Computed values

Crystal & Symmetry & System & measured & Method & Result \\
\hline
KLiSrCl$_4$ & P2$_1$/m, monoclinic & - & - & r2SCAN+rVV10 & energy separation ΔE to the next valence band 0.01 eV \\
YOsGe3 & I4mm & - & - & r²SCAN & lattice parameter a 4.361 Å; c 10.08 Å; density ρ 8.608 g/cm3; mean NN distance 2.536 Å \\
Ca$_2$Au$_3$In & Imm2, orthorhombic & - & - & r²SCAN & abs. cross section per particle volume (small sphere in water, 400–700 nm) 33 μm²/μm³; abs. cross section per particle volume (small sphere in water, 700–1350 nm) 6.7 μm²/μm³ \\
C$_{10}$H$_{14}$B$_2$CdCl$_4$N$_2$O$_4$ & P$\bar{1}$, triclinic & hole carriers & - & r2SCAN + spin-orbit coupling & Seebeck coefficient at 300 K and a carrier concentration of 1e+18 cm⁻³ 708 μV/K; Seebeck coefficient at 300 K and a carrier concentration of 1e+19 cm⁻³ 510 μV/K; Seebeck coefficient at 300 K and a carrier concentration of 1e+20 cm⁻³ 311 μV/K; Seebeck coefficient at 300 K and a carrier concentration of 1e+21 cm⁻³ 114 μV/K \\
zirconium(IV) sulfide (ZrS$_2$) & P2$_1$/m, monoclinic & 600 K & - & r²SCAN & median mean free path Λ of thermal energy carriers 20 nm; median velocity of the phonons responsible for heat conduction 2.9 km/s; τ$_{median}$ of heat-conducting phonons 6.4 ps \\
Ag$_3$AuZn$_2$O$_8$ & P$\bar{1}$, triclinic & - & - & HSE06 & computed minimum vertical band gap 2.292 eV \\
Fe2TiO5 & C2/m & - & - & r2SCAN+U & incompressibility 100 GPa \\
Mn$_5$Rh & Cmmm, orthorhombic & - & - & PBEsol & polycrystalline longitudinal elastic wave velocity v$_l$ 6.168 km/s; v$_t$ (polycrystal) 3.719 km/s; elastic-constant Debye temperature T$_D$ 543.8 K \\
Nb$_4$NiP & P4/mcc, tetragonal & - & - & r²SCAN & percentage change in lattice constant a for a volume change of 1% 0.33; percent expansion of the c axis for 1% volume expansion 0.33 \\
N-niobia & - & biaxially strained by +3% in the (100) plane, cell otherwise fixed & unstrained Nb2O5 (orthorhombic, Pbam): band gap = 3.5 eV & HSE06 & computed minimum vertical band gap 3.591 eV; energy relative to the unstrained structure 28.34 meV/atom; mean in-plane stress (negative in compression) 9.841 GPa \\
Zr2Ir2BiSb & P-4m2 & - & - & LDA & effective mass of electrons 0.22 m₀ \\
SrCuThSe$_4$ & P2$_1$/m, monoclinic & - & - & r2SCAN+rVV10 & Cu quadrupolar coupling constant C$_Q$ (absolute value) 20.5 MHz; highest nuclear quadrupole resonance frequency of copper 11.7 MHz; EFG tensor eigenvalue V$_{zz}$ for Th 17.0 ×10²¹ V/m²; η$_Q$(Th) 0.43; Th quadrupolar coupling constant C$_Q$ (absolute value) 1279 MHz; highest nuclear quadrupole resonance frequency of thorium 371 MHz \\